Al₂Mg₂S₅ (P-3m1) was studied in r2SCAN+rVV10, where its one-dimensional rms displacement of Mg atoms at 0 K equals 0.059 Å, its one-dimensional rms displacement of Al atoms at 0 K equals 0.052 Å and its one-dimensional rms displacement of S atoms at 0 K equals 0.052 Å.
ZnK₂O₂ (Ibam) was studied in r²SCAN, where its one-dimensional rms displacement of K atoms at 0 K equals 0.064 Å, its one-dimensional rms displacement of Zn atoms at 0 K equals 0.047 Å and its one-dimensional rms displacement of O atoms at 0 K equals 0.066 Å.
CsNa₂Be₆B₅O₁₅ (C2) was studied in r²SCAN, where its one-dimensional rms displacement of Cs atoms at 0 K equals 0.054 Å, its one-dimensional rms displacement of Na atoms at 0 K equals 0.068 Å, its one-dimensional rms displacement of Be atoms at 0 K equals 0.058 Å, its one-dimensional rms displacement of B atoms at 0 K equals 0.053 Å and its one-dimensional rms displacement of O atoms at 0 K equals 0.060 Å.
Ga₄CdP₄S (R3m) was studied in r²SCAN, where its one-dimensional rms displacement of Cd atoms at 0 K equals 0.045 Å, its one-dimensional rms displacement of Ga atoms at 0 K equals 0.042 Å, its one-dimensional rms displacement of P atoms at 0 K equals 0.047 Å and its one-dimensional rms displacement of S atoms at 0 K equals 0.051 Å.
Within r2SCAN+rVV10, HfTe3 (P21/m) is found to have a one-dimensional rms displacement of Hf atoms at 0 K of 0.033 Å and a one-dimensional rms displacement of Te atoms at 0 K of 0.039 Å.
Within r2SCAN+rVV10, orthorhombic SiP₂ (Pbam) is found to have a one-dimensional rms displacement of Si atoms at 0 K of 0.050 Å and a one-dimensional rms displacement of P atoms at 0 K of 0.051 Å.
Within r²SCAN, Cu₇Ni (Fm-3m) is found to have a one-dimensional rms displacement of Ni atoms at 0 K of 0.041 Å and a one-dimensional rms displacement of Cu atoms at 0 K of 0.041 Å.
Al₅O₈ (P6₃mc) was studied in r²SCAN, where its one-dimensional rms displacement of Al atoms at 0 K equals 0.044 Å and its one-dimensional rms displacement of O atoms at 0 K equals 0.050 Å.
Sr3MgPtO6 (R-3c) was studied in r²SCAN, where its one-dimensional rms displacement of Sr atoms at 0 K equals 0.038 Å, its one-dimensional rms displacement of Mg atoms at 0 K equals 0.051 Å, its one-dimensional rms displacement of Pt atoms at 0 K equals 0.025 Å and its one-dimensional rms displacement of O atoms at 0 K equals 0.057 Å.
Within r²SCAN, LaFrF₄ (Pnma) is found to have a one-dimensional rms displacement of Fr atoms at 0 K of 0.039 Å, a one-dimensional rms displacement of La atoms at 0 K of 0.034 Å and a one-dimensional rms displacement of F atoms at 0 K of 0.067 Å.
Within r²SCAN, Sr2NbN3 (C2/c) is found to have a one-dimensional rms displacement of Sr atoms at 0 K of 0.042 Å, a one-dimensional rms displacement of Nb atoms at 0 K of 0.033 Å and a one-dimensional rms displacement of N atoms at 0 K of 0.063 Å.
Within r²SCAN, LiNO3 (R-3c) is found to have a one-dimensional rms displacement of Li atoms at 0 K of 0.094 Å, a one-dimensional rms displacement of N atoms at 0 K of 0.053 Å and a one-dimensional rms displacement of O atoms at 0 K of 0.065 Å.
Within r2SCAN+U, HoFeO3 (Pnma) is found to have a one-dimensional rms displacement of Ho atoms at 0 K of 0.031 Å, a one-dimensional rms displacement of Fe atoms at 0 K of 0.037 Å and a one-dimensional rms displacement of O atoms at 0 K of 0.054 Å.